DFT results

BaSiN$_{2}$ (space group Cmce, No. 64), phosphorus at the silicon position; HSE06; transition level above valence band (+1/-1) 3.31 eV; transition level below conduction band (+1/-1) 0.81 eV
CaSnO$_{3}$/LaSc$_{0.5}$Al$_{0.5}$O$_{3}$ heterostructure grown on BaTiO$_{3}$(001); a dielectric-dependent hybrid + spin-orbit coupling (remark: this method failed a lab check: barrier for electrons); electron barrier from the first layer into the second 2.22 eV
Hf$_{4}$InSn (space group Cmmm, No. 65); r2SCAN; states at Fermi level with spin-orbit coupling 0.41 per eV per atom
Li on a Ga$_{2}$AsSb(110) substrate; r2SCAN with HSE06 band edges (remark: this method failed a lab check: a barrier's change between two contacts on one III–V crystal; this method failed a lab check: a barrier's change between two nitrides or other such compounds on Si or Ge); electron barrier -0.35 eV; hole barrier 0.76 eV
Tm2Mn2Co15 (space group R-3m), (10-11) surface; RPBE; adsorption energy of N by RPBE -0.66 eV
Ca$_{3}$Zn$_{4}$Ge$_{4}$ (space group Immm, No. 71); r2SCAN; states at the Fermi level per eV per atom of its element (Ca 3d) 0.15; states at the Fermi level per eV per atom of its element (Zn 3d) 0.006; states at the Fermi level per eV per atom of its element (Ge 4s) 0.021; states at the Fermi level per eV per atom of its element (Ge 4p) 0.18
CaSi$_{7}$N$_{10}$ (space group Pc, No. 7), p-type carriers; r2SCAN + spin-orbit coupling; Seebeck coefficient at 300 K (doping 1e+18 per cm³) 683 μV/K; Seebeck coefficient at 300 K (doping 1e+19 per cm³) 484 μV/K; Seebeck coefficient at 300 K (doping 1e+20 per cm³) 289 μV/K; Seebeck coefficient at 300 K (doping 1e+21 per cm³) 110 μV/K
Tb$_{3}$Si$_{2}$S$_{8}$I (space group C2/c, No. 15), at T = 300 K; r2SCAN; cubic forces at classical thermal displacements percent of harmonic 16; four phonon percent of heat carrying phonons scattering 14; tunnelling percent of conductivity 30
Zr$_{3}$In on a c-BN(110) substrate; r2SCAN with HSE06 band edges (remark: this method failed its lab check); electron barrier 3.46 eV; hole barrier 2.33 eV
PdGeTe (space group P2$_{1}$3, No. 198), neutral tellurium antisite on the germanium site, supercell size: 24 atoms, reference: pure elements; r2SCAN+SOC (remark: doubtful: it includes the strain energy of another functional's geometry); defect formation energy 0.11 eV
Co4Ni3 (space group I4/mmm); r2SCAN; volume 10.7 Å³ per atom
ScCoH$_{3}$ (space group Cmcm, No. 63); r2SCAN; energy above hull 0.0 meV/atom; cohesive energy 3.66 eV/atom; density 4.56 g/cm³
Fm-3m Li3Sb(100) on Immm Rb2PtS2(001); r2SCAN+rVV10 with HSE06 band edges; valence offset (film less substrate) 2.01 eV; conduction offset (film less substrate) 0.633 eV
CrIn$_{2}$SbO$_{8}$ (space group Cmmm, No. 65); r2SCAN (remark: without LO-TO splitting); top optical phonon 777 cm⁻¹
BiRuSe (space group P2$_{1}$/c, No. 14), nitrogen at the selenium position; HSE06 (remark: further charges may be stable); transition level above valence band (+1/0) 0.35 eV; transition level below conduction band (+1/0) 0.59 eV; transition level above valence band (0/-1) 0.64 eV; transition level below conduction band (0/-1) 0.30 eV
TlInSiS$_{4}$ (space group Pnma, No. 62); r2SCAN+rVV10; electron mass (along c) 0.58 m_e; electron mass (along b) 0.97 m_e; electron mass (along a) 2.3 m_e
CoPtF$_{6}$ (space group R$\bar{3}$, No. 148), chromium at the cobalt position, site fraction 1/4; SCAN+rVV10; net spin moment of the cell 11 μB; largest spin moment on one atom 2.740 μB
Ti$_{5}$Nb$_{5}$As$_{6}$ (space group Amm2, No. 38); r2SCAN; width of hyperbolic range 0.00 eV; mean interband ε2 from 800 to 2500 nm 50
Tl2Cu2SnS4 (space group Ibam); AMSET without the carriers' screening of phonons (r2SCAN's bands fitted to HSE06's, with spin-orbit coupling); mobility of electrons at 900 K by AMSET 9 cm²/(V s); peak power factor with electrons at 900 K by AMSET 2.9 μW/(cm K²); Seebeck coefficient with 10¹⁹ electrons per cm³ at 900 K by AMSET -328 μV/K; peak figure of merit with electrons at 900 K for an assumed lattice 0.22; mobility of electrons at 900 K by AMSET along the second-best axis 8 cm²/(V s); rate at which polar phonons scatter electrons in the pure crystal at 900 K 448.0 per ps
monoclinic HfO2 (space group P21/c), F on O's site next to Sr on Hf's site; r2SCAN; lowest energy found relative to the nearest pair (charge -1, 4.87 Å apart) 0.68 eV; lowest energy found relative to the nearest pair (charge -1, 4.98 Å apart) 0.66 eV
C$_{4}$H$_{14}$Al$_{2}$N$_{2}$O$_{10}$P$_{2}$ (space group P2$_{1}$/c, No. 14); r2SCAN+rVV10; electrons per atom (filled shells, C 2p) 2.9; band centre from the valence band top (filled shells, C 2p) -4.83 eV; electrons per atom (filled shells, P 3p) 1.1; band centre from the valence band top (filled shells, P 3p) -4.82 eV; electrons per atom (filled shells, O 2p) 5.1; band centre from the valence band top (filled shells, O 2p) -2.64 eV
lithium hexahydroxoplatinate(IV) (space group P$\bar{3}$, No. 147); r2SCAN and r2SCAN+rVV10; electronic permittivity 3.43; ionic permittivity 4.78; refractive index 1.85; birefringence 0.087; reflectance below the gap 0.089; electronic polarisability 11.6 Å³ per formula unit
BaZrPt (space group P4/nmm, No. 129); r2SCAN; field gradient Vzz (Ba) -5.85 ×10²¹ V/m²; field gradient's asymmetry (Ba) 0.00; quadrupole coupling size (Ba) 33.4 MHz; highest NQR line (Ba) 16.7 MHz; field gradient Vzz (Zr) 7.32 ×10²¹ V/m²; field gradient's asymmetry (Zr) 0.00
AmTaN$_{3}$ (space group Pnma, No. 62); r2SCAN; site moments (Am) 5.13 μB; site moments (Ta) 0.04 μB